Zr₁₀In₃Sb₃ [P6̄2m, No. 189] by r²SCAN => EFG Vzz (In) 10.3 ×10²¹ V/m², electric field gradient asymmetry η at the indium nucleus 0.72, In quadrupolar coupling magnitude 193 MHz, frequency of the uppermost In NQR line 30.7 MHz, EFG Vzz (Sb) -9.65 ×10²¹ V/m², electric field gradient asymmetry η at the antimony nucleus 0.93
MnCoZnGa [I4̄2m, No. 121] by r²SCAN => EFG Vzz (Zn) -0.64 ×10²¹ V/m², electric field gradient asymmetry η at the zinc nucleus 0.52, Zn quadrupolar coupling magnitude 1.88 MHz, frequency of the uppermost Zn NQR line 0.538 MHz, EFG Vzz (Ga) 0.80 ×10²¹ V/m², electric field gradient asymmetry η at the gallium nucleus 0.59
K₂Na₂CeO₄ [C2/m, No. 12] by r²SCAN => EFG Vzz (K) 3.96 ×10²¹ V/m², electric field gradient asymmetry η at the potassium nucleus 0.62, K quadrupolar coupling magnitude 5.78 MHz, frequency of the uppermost K NQR line 3.07 MHz, EFG Vzz (Na) -1.66 ×10²¹ V/m², electric field gradient asymmetry η at the sodium nucleus 0.96
Y₆As₃P₂Te [C2/m, No. 12] by r²SCAN => EFG Vzz (P) -0.24 ×10²¹ V/m², electric field gradient asymmetry η at the phosphorus nucleus 0.45, EFG Vzz (Te) -1.48 ×10²¹ V/m², electric field gradient asymmetry η at the tellurium nucleus 0.94
ErPdP [Pnma, No. 62] by r²SCAN => EFG Vzz (P) 5.03 ×10²¹ V/m², electric field gradient asymmetry η at the phosphorus nucleus 0.34
Na₃AgBr₄ [Pm3̄m, No. 221] by r2SCAN+rVV10 => EFG Vzz (Na) -0.025 ×10²¹ V/m², electric field gradient asymmetry η at the sodium nucleus 0.00, Na quadrupolar coupling magnitude 0.064 MHz, frequency of the uppermost Na NQR line 0.032 MHz, EFG Vzz (Ag) 0.00 ×10²¹ V/m²
Ba₂AuAl₆Si₄ [R3̄m, No. 166] by r²SCAN => EFG Vzz (Ba) -5.71 ×10²¹ V/m², electric field gradient asymmetry η at the barium nucleus 0.00, Ba quadrupolar coupling magnitude 32.6 MHz, frequency of the uppermost Ba NQR line 16.3 MHz
CrMn₂C [P2₁/m, No. 11] by r²SCAN => EFG Vzz (Cr) -1.47 ×10²¹ V/m², electric field gradient asymmetry η at the chromium nucleus 0.11, Cr quadrupolar coupling magnitude 5.33 MHz, frequency of the uppermost Cr NQR line 2.67 MHz, EFG Vzz (Mn) -1.86 ×10²¹ V/m², electric field gradient asymmetry η at the manganese nucleus 0.73
Ti3Cu3O [Fd-3m] by r²SCAN => EFG Vzz (Ti) -1.44 ×10²¹ V/m², electric field gradient asymmetry η at the titanium nucleus 0.49, Ti quadrupolar coupling magnitude 8.62 MHz, frequency of the uppermost Ti NQR line 1.80 MHz, EFG Vzz (O) -0.62 ×10²¹ V/m², electric field gradient asymmetry η at the oxygen nucleus 0.00
CoRu₄Ga₅ [P4/mmm, No. 123] by r²SCAN => EFG Vzz (Co) -3.38 ×10²¹ V/m², electric field gradient asymmetry η at the cobalt nucleus 0.58, Co quadrupolar coupling magnitude 34.4 MHz, frequency of the uppermost Co NQR line 7.10 MHz
Nb₆RuZn [I4/mmm, No. 139] by r²SCAN => EFG Vzz (Ru) -4.01 ×10²¹ V/m², electric field gradient asymmetry η at the ruthenium nucleus 0.00, Ru quadrupolar coupling magnitude 44.6 MHz, frequency of the uppermost Ru NQR line 13.4 MHz, EFG Vzz (Zn) -4.05 ×10²¹ V/m², electric field gradient asymmetry η at the zinc nucleus 0.00
YMgRh2Si2 [P-3m1] by r²SCAN => EFG Vzz (Y) -0.56 ×10²¹ V/m², electric field gradient asymmetry η at the yttrium nucleus 0.00, EFG Vzz (Mg) 2.33 ×10²¹ V/m², electric field gradient asymmetry η at the magnesium nucleus 0.00, Mg quadrupolar coupling magnitude 11.2 MHz, frequency of the uppermost Mg NQR line 3.36 MHz
C₂₇H₁₈Br₂ [C2, No. 5] by r2SCAN+rVV10 => EFG Vzz (Br) 73.3 ×10²¹ V/m², electric field gradient asymmetry η at the bromine nucleus 0.11, Br quadrupolar coupling magnitude 547 MHz, frequency of the uppermost Br NQR line 274 MHz
CaAgSb [P63/mmc] by r2SCAN+rVV10 => EFG Vzz (Ca) 0.23 ×10²¹ V/m², electric field gradient asymmetry η at the calcium nucleus 0.00, Ca quadrupolar coupling magnitude 0.231 MHz, frequency of the uppermost Ca NQR line 0.050 MHz, EFG Vzz (Ag) 13.6 ×10²¹ V/m², electric field gradient asymmetry η at the silver nucleus 0.00
La2SnSe4 [C2/m] by r2SCAN+rVV10 => EFG Vzz (La) 7.35 ×10²¹ V/m², electric field gradient asymmetry η at the lanthanum nucleus 0.60, La quadrupolar coupling magnitude 36.6 MHz, frequency of the uppermost La NQR line 7.55 MHz, EFG Vzz (Sn) -4.63 ×10²¹ V/m², electric field gradient asymmetry η at the tin nucleus 0.07
Ca₃ZnGa₂ [P4/mmm, No. 123] by r²SCAN => EFG Vzz (Ga) -0.86 ×10²¹ V/m², electric field gradient asymmetry η at the gallium nucleus 0.00, Ga quadrupolar coupling magnitude 3.57 MHz, frequency of the uppermost Ga NQR line 1.78 MHz
CsLiYI₅ [C2/c, No. 15] by r2SCAN+rVV10 => EFG Vzz (Cs) 6.03 ×10²¹ V/m², electric field gradient asymmetry η at the cesium nucleus 0.61, Cs quadrupolar coupling magnitude 0.500 MHz, frequency of the uppermost Cs NQR line 0.103 MHz, EFG Vzz (Li) -0.028 ×10²¹ V/m², electric field gradient asymmetry η at the lithium nucleus 0.39
KO2 [C2/c] by r²SCAN => EFG Vzz (K) -3.38 ×10²¹ V/m², electric field gradient asymmetry η at the potassium nucleus 0.60, K quadrupolar coupling magnitude 4.93 MHz, frequency of the uppermost K NQR line 2.61 MHz, EFG Vzz (O) -24.9 ×10²¹ V/m², electric field gradient asymmetry η at the oxygen nucleus 0.85
Hf4GeSe5 [C2/m] by r²SCAN => EFG Vzz (Ge) -0.93 ×10²¹ V/m², electric field gradient asymmetry η at the germanium nucleus 0.69, Ge quadrupolar coupling magnitude 4.40 MHz, frequency of the uppermost Ge NQR line 0.705 MHz
MnRu₆Al₅ [Cmmm, No. 65] by r²SCAN => EFG Vzz (Mn) 0.27 ×10²¹ V/m², electric field gradient asymmetry η at the manganese nucleus 0.93, Mn quadrupolar coupling magnitude 2.12 MHz, frequency of the uppermost Mn NQR line 0.568 MHz
Gd₂CI₂ [P3̄m1, No. 164] by r2SCAN+rVV10 => EFG Vzz (I) 10.6 ×10²¹ V/m², electric field gradient asymmetry η at the iodine nucleus 0.00, I quadrupolar coupling magnitude 177 MHz, frequency of the uppermost I NQR line 53.1 MHz
Sc₂AlCrS₆ [R3, No. 146] by r²SCAN => EFG Vzz (Al) 0.097 ×10²¹ V/m², electric field gradient asymmetry η at the aluminum nucleus 0.00, Al quadrupolar coupling magnitude 0.343 MHz, frequency of the uppermost Al NQR line 0.103 MHz, EFG Vzz (Cr) -0.51 ×10²¹ V/m², electric field gradient asymmetry η at the chromium nucleus 0.00
Sc₂Fe₂CP₂ [C2/m, No. 12] by r²SCAN => EFG Vzz (C) -2.83 ×10²¹ V/m², electric field gradient asymmetry η at the carbon nucleus 0.33, EFG Vzz (P) 6.25 ×10²¹ V/m², electric field gradient asymmetry η at the phosphorus nucleus 0.17
UI₂Cl [Cmcm, No. 63] by r2SCAN+rVV10 => EFG Vzz (I) 9.55 ×10²¹ V/m², electric field gradient asymmetry η at the iodine nucleus 0.78, I quadrupolar coupling magnitude 159 MHz, frequency of the uppermost I NQR line 43.6 MHz, EFG Vzz (Cl) -4.99 ×10²¹ V/m², electric field gradient asymmetry η at the chlorine nucleus 0.27
CaSnGeO₅ [C2/c, No. 15] by r²SCAN => EFG Vzz (Ca) 5.93 ×10²¹ V/m², electric field gradient asymmetry η at the calcium nucleus 0.54, Ca quadrupolar coupling magnitude 5.85 MHz, frequency of the uppermost Ca NQR line 1.22 MHz, EFG Vzz (Sn) -15.7 ×10²¹ V/m², electric field gradient asymmetry η at the tin nucleus 0.21
Zr4AlGeC2 [P-6m2] by r²SCAN => EFG Vzz (Al) -5.24 ×10²¹ V/m², electric field gradient asymmetry η at the aluminum nucleus 0.00, Al quadrupolar coupling magnitude 18.6 MHz, frequency of the uppermost Al NQR line 5.57 MHz, EFG Vzz (Ge) -22.5 ×10²¹ V/m², electric field gradient asymmetry η at the germanium nucleus 0.00
C₁₀H₈F₅O₄Re [P1̄, No. 2] by r2SCAN+rVV10 => EFG Vzz (Re) -27.9 ×10²¹ V/m², electric field gradient asymmetry η at the rhenium nucleus 0.89, Re quadrupolar coupling magnitude 1310 MHz, frequency of the uppermost Re NQR line 352 MHz
Ni₅Pd₂Pt₅ [C2/m, No. 12] by r²SCAN => EFG Vzz (Pd) -0.95 ×10²¹ V/m², electric field gradient asymmetry η at the palladium nucleus 0.92, Pd quadrupolar coupling magnitude 15.2 MHz, frequency of the uppermost Pd NQR line 4.08 MHz
BaTi10O20 [P-1] by r2SCAN+U => EFG Vzz (Ba) 5.77 ×10²¹ V/m², electric field gradient asymmetry η at the barium nucleus 0.23, Ba quadrupolar coupling magnitude 32.9 MHz, frequency of the uppermost Ba NQR line 16.6 MHz
LiSc2Br6 [C2/c] by r2SCAN+rVV10 => EFG Vzz (Li) 0.048 ×10²¹ V/m², electric field gradient asymmetry η at the lithium nucleus 0.02, Li quadrupolar coupling magnitude 0.046 MHz, frequency of the uppermost Li NQR line 0.023 MHz, EFG Vzz (Sc) 2.37 ×10²¹ V/m², electric field gradient asymmetry η at the scandium nucleus 0.69
NbCuSi [Pnma, No. 62] by r²SCAN => EFG Vzz (Nb) 3.13 ×10²¹ V/m², electric field gradient asymmetry η at the niobium nucleus 0.64, Nb quadrupolar coupling magnitude 24.2 MHz, frequency of the uppermost Nb NQR line 3.90 MHz, EFG Vzz (Cu) 0.78 ×10²¹ V/m², electric field gradient asymmetry η at the copper nucleus 0.88
BaAgAs [P6₃/mmc, No. 194] by r2SCAN+rVV10 => EFG Vzz (As) -10.8 ×10²¹ V/m², electric field gradient asymmetry η at the arsenic nucleus 0.00, As quadrupolar coupling magnitude 81.5 MHz, frequency of the uppermost As NQR line 40.7 MHz